Calculated properties

1. potassium platinum boride (KPt2B) in P4/mmm: r2SCAN+rVV10 net magnetic moment 0.00 μB/formula unit